Q: What does DFT-PBEsol give for tetragonal Ca₂CrO₂Cl₂ (I4/mmm) (remark: not the ground state)?
A: The unit cell volume (14 atoms) is 225.2 Å³ and the volume per atom is 16.09 Å³.

Task: estimate the SevenNet-0 (machine-learned potential) result for Hf2CN (P4/nmm).
Answer: unit cell volume (Z = 2) 96.81 Å³ and volume per atom 12.10 Å³

Task: estimate the SevenNet-0 (machine-learned potential) result for orthorhombic Mg₆As₂BiSb (Fmm2).
Answer: unit cell volume 1088 Å³ and number of atoms in the cell 40

Task: estimate the DFT-r2SCAN result for tetragonal Cu₂InGaTe₄ (I-4).
Answer: unit cell volume 461.0 Å³ and number of formula units Z 2

Q: What does DFT-PBE give for tetragonal BaO₂ (I4/mmm)?
A: The unit cell volume is 103.3 Å³ and the number of atoms in the cell is 6.

Task: estimate the DFT-PBEsol result for tetragonal TaAgNi₂ (I4/mmm).
Answer: unit cell volume (Z = 2) 107.7 Å³ and volume per atom 13.46 Å³

Q: What does DFT-r2SCAN give for rhombohedral AgGaS₂ (R3m)?
A: The unit cell volume (hexagonal axes, Z = 3) is 228.5 Å³.

Q: What does DFT-PBE give for orthorhombic TiNbBO (Cmcm)?
A: The unit cell volume (Z = 4) is 171.8 Å³.

Task: estimate the DFT-PBEsol result for trigonal Cu₄SSeTe₂ (P3m1).
Answer: unit cell volume 167.0 Å³ and number of formula units Z 1

Q: What does PET-OMat-S (machine-learned potential) give for SrRu2Ga5 (Immm)?
A: The unit cell volume (Z = 2) is 308.2 Å³.

Q: What does r2SCAN+U+rVV10 give for hexagonal KVWCl₆ (P-6)?
A: The unit cell volume (18 atoms) is 501.3 Å³.

Task: estimate the PET-OMAD-S+D3(BJ) (machine-learned potential) result for tetragonal CsKNa₂Se₂ (P4mm).
Answer: unit cell volume 172.9 Å³ and number of formula units Z 1

Q: What does DFT-r2SCAN give for WO3 (P63/m)?
A: The unit cell volume (24 atoms) is 369.8 Å³ and the volume per atom is 15.41 Å³.

Q: What does r2SCAN+rVV10 give for Y2Cu3As4 (P21/m)?
A: The unit cell volume is 319.0 Å³ and the number of atoms in the cell is 18.

Q: What does DFT-PBEsol give for trigonal Pb₃ZnTaNbO₉ (P3m1)?
A: The unit cell volume (15 atoms) is 199.1 Å³.

Q: What does DFT-r2SCAN give for monoclinic BeSi₂O₅ (P2/c)?
A: The unit cell volume (Z = 4) is 371.2 Å³.